Computed values

calcium nitride hydride (Ca2NH) [P-3m1, No. 164] | PBE | volume of the conventional unit cell 66.07 Å³ | number of atoms in the cell 4
Ca2MgMoO6 [Fm-3m] | r2SCAN | volume of the conventional unit cell 469.3 Å³ | number of formula units Z 4 | volume per atom 11.73 Å³